Computed values

[DFT-r2SCAN] orthorhombic Zr6Fe2Au (Immm): formation energy relative to the convex hull = 122 meV atom⁻¹, E_coh per atom = 5.32 eV/atom, total DOS at the Fermi energy = 0.81 per eV per atom, γ_bare = 17.19 mJ/(mol K²), density = 7.95 g cm⁻³, ΔHf (incl. SOC) = -0.124 eV/atom
[DFT-r2SCAN] hexagonal YbCuGe (P63/mmc): formation energy relative to the convex hull = 16 meV atom⁻¹, E_coh per atom = 3.88 eV/atom, total DOS at the Fermi energy = 1.58 per eV per atom, γ_bare = 11.16 mJ/(mol K²), density = 8.95 g cm⁻³, ΔHf (incl. SOC) = -0.632 eV/atom; vs experiment: YbCuGe (hexagonal): Sommerfeld coefficient = 1.35 mJ/(mol K²) (specific heat), density = 9.49 g/cm³ (298 K)
[PBEsol+DMFT] orthorhombic Hf2Fe2Zn (Immm): Sommerfeld coefficient γ = 13.385 mJ/(mol K²)
[DFT-r2SCAN] monoclinic AgTiF5 (C2/c): vibrational contribution to the entropy at 50 K = 36.4 J/(mol K), vibrational contribution to the entropy at 100 K = 83.3 J/(mol K), vibrational contribution to the entropy at 200 K = 158.2 J/(mol K), vibrational contribution to the entropy at 298 K = 213.5 J/(mol K), vibrational contribution to the entropy at 600 K = 324.8 J/(mol K), vibrational contribution to the entropy at 1000 K = 410.9 J/(mol K)
[DFT-r2SCAN] cubic B4AsP3 (P-43m): αV/3 (300 K) = 3.240 ×10⁻⁶ K⁻¹, mean Gruneisen parameter ⟨γ⟩ (300 K) = 0.766, heat capacity at constant pressure (300 K) = 121.36 J/(mol K), third-law entropy at 298.15 K = 87.20 J/(mol K)
[DFT-r2SCAN] hexagonal Hf2Mo3Si (P63/mmc): formation energy relative to the convex hull = 88 meV atom⁻¹, E_coh per atom = 6.08 eV/atom, total DOS at the Fermi energy = 0.70 per eV per atom, γ_bare = 9.90 mJ/(mol K²), density = 10.85 g cm⁻³, ΔHf (incl. SOC) = -0.367 eV/atom
[DFT-r2SCAN] HfFeCo2 (R-3m): formation energy relative to the convex hull = 96 meV atom⁻¹, E_coh per atom = 5.34 eV/atom, total DOS at the Fermi energy = 0.84 per eV per atom, γ_bare = 7.92 mJ/(mol K²), density = 10.92 g cm⁻³, ΔHf (incl. SOC) = -0.222 eV/atom
[r²SCAN+rVV10, harmonic] tetragonal AgAl3Sb2Te2 (P-4m2), element: Ag: first phonon band gap edge ratio from r2SCAN (upper/lower, 1 when there is no gap) = 1.7, ZPVE (r²SCAN) = 31.8 meV atom⁻¹, r2SCAN vibrational entropy at 298 K = 296.0 J/(mol K), average vibrational frequency of Ag (r2SCAN) = 81 cm^-1, r²SCAN average force constant of silver = 55 N/m, RMS displacement of Ag along one axis at 0 K (r2SCAN) = 0.0531 angstrom
[r²SCAN+rVV10] K2CoSe2 (Ibam): heat capacity at 50 K and constant volume = 53.0 J/(mol K), heat capacity at 100 K and constant volume = 93.5 J/(mol K), heat capacity at 200 K and constant volume = 115.0 J/(mol K), heat capacity at 298 K and constant volume = 120.0 J/(mol K), heat capacity at 600 K and constant volume = 123.5 J/(mol K), heat capacity at 1000 K and constant volume = 124.5 J/(mol K)
[PBEsol+DMFT] cubic Nb6GeSb (Pm-3): Sommerfeld coefficient γ = 31.240 mJ/(mol K²)
[DFT-r2SCAN] monoclinic Cs2NaVO4 (P21/m): heat capacity at 50 K and constant volume = 60.0 J/(mol K), heat capacity at 100 K and constant volume = 103.2 J/(mol K), heat capacity at 200 K and constant volume = 144.0 J/(mol K), heat capacity at 298 K and constant volume = 163.2 J/(mol K), heat capacity at 600 K and constant volume = 187.2 J/(mol K), heat capacity at 1000 K and constant volume = 194.4 J/(mol K)
[r²SCAN+U] γ-MnO(OH): vibrational contribution to the entropy at 50 K = 1.6 J/(mol K), vibrational contribution to the entropy at 100 K = 9.6 J/(mol K), vibrational contribution to the entropy at 200 K = 31.2 J/(mol K), vibrational contribution to the entropy at 298 K = 52.0 J/(mol K), vibrational contribution to the entropy at 600 K = 100.8 J/(mol K), vibrational contribution to the entropy at 1000 K = 143.6 J/(mol K)
[DFT-r2SCAN] BaLaMg4Pt2 (Amm2): formation energy relative to the convex hull = 28 meV atom⁻¹, E_coh per atom = 3.68 eV/atom, total DOS at the Fermi energy = 0.57 per eV per atom, γ_bare = 10.80 mJ/(mol K²), density = 6.40 g cm⁻³, ΔHf (incl. SOC) = -0.640 eV/atom
[r²SCAN+rVV10] monoclinic PtV2Te6 (C2/m): formation energy relative to the convex hull = 67 meV atom⁻¹, E_coh per atom = 3.89 eV/atom, total DOS at the Fermi energy = 0.61 per eV per atom, γ_bare = 13.05 mJ/(mol K²), density = 7.52 g cm⁻³, ΔHf (incl. SOC) = -0.436 eV/atom
[DFT-PBEsol] tetragonal ordered Ba0.25Sr0.75S (P4/mmm): heat capacity at constant pressure (300 K) = 48.38 J/(mol K), third-law entropy at 298.15 K = 71.44 J/(mol K), orientationally averaged refractive index in the long-wavelength limit = 2.215, optical birefringence (extraordinary minus ordinary) = -0.001
[DFT-r2SCAN] orthorhombic Hf3Pt4Si4 (Immm): formation energy relative to the convex hull = 71 meV atom⁻¹, E_coh per atom = 6.50 eV/atom, total DOS at the Fermi energy = 0.17 per eV per atom, γ_bare = 4.4 mJ/(mol K²), density = 13.47 g cm⁻³, ΔHf (incl. SOC) = -0.991 eV/atom
[DFT-r2SCAN] hexagonal ordered Hf0.5Zr0.5N (P63/mmc): formation energy relative to the convex hull = 0.0 meV atom⁻¹, E_coh per atom = 7.38 eV/atom, total DOS at the Fermi energy = 0.06 per eV per atom, γ_bare = 0.28 mJ/(mol K²), density = 10.4 g cm⁻³, ΔHf (incl. SOC) = -1.968 eV/atom
[DFT-r2SCAN] Ta5RhPt4 (P4/mmm): formation energy relative to the convex hull = 17 meV atom⁻¹, E_coh per atom = 7.45 eV/atom, total DOS at the Fermi energy = 0.59 per eV per atom, γ_bare = 13.8 mJ/(mol K²), density = 18.53 g cm⁻³, ΔHf (incl. SOC) = -0.650 eV/atom
[DFT-r2SCAN] orthorhombic Mg2Rh5Ge (Pbam): formation energy relative to the convex hull = 72 meV atom⁻¹, E_coh per atom = 4.74 eV/atom, total DOS at the Fermi energy = 0.72 per eV per atom, γ_bare = 13.52 mJ/(mol K²), density = 9.35 g cm⁻³
[DFT-r2SCAN] Sm3CuSiS7 (P63): vibrational contribution to the entropy at 50 K = 34 J/(mol K), vibrational contribution to the entropy at 100 K = 110 J/(mol K), vibrational contribution to the entropy at 200 K = 250 J/(mol K), vibrational contribution to the entropy at 298 K = 350 J/(mol K), vibrational contribution to the entropy at 600 K = 547 J/(mol K), vibrational contribution to the entropy at 1000 K = 697 J/(mol K)
[DFT-r2SCAN] Ba3ZnGe3 (C2/m): formation energy relative to the convex hull = 58 meV atom⁻¹, E_coh per atom = 3.35 eV/atom, total DOS at the Fermi energy = 0.13 per eV per atom, γ_bare = 2.17 mJ/(mol K²), density = 5.54 g cm⁻³
[r²SCAN+U, harmonic, at constant volume] orthorhombic ZnPt3O6 (Cmmm), element: Zn: phonon heat capacity at 298 K in the harmonic approximation (r2SCAN+U) = 182 J/(mol K)
[DFT-r2SCAN] Mn5Pt6Cu (Immm): formation energy relative to the convex hull = 0.0 meV atom⁻¹, E_coh per atom = 5.19 eV/atom, total DOS at the Fermi energy = 0.18 per eV per atom, γ_bare = 5.2 mJ/(mol K²), density = 14.42 g cm⁻³, ΔHf (incl. SOC) = -0.658 eV/atom
[r²SCAN, harmonic] hexagonal Ca7Pb6La2Ge6Si3O34 (P-6): first phonon band gap edge ratio from r2SCAN (upper/lower, 1 when there is no gap) = 1.03, ZPVE (r²SCAN) = 65.9 meV atom⁻¹, r2SCAN vibrational entropy at 298 K = 1317 J/(mol K)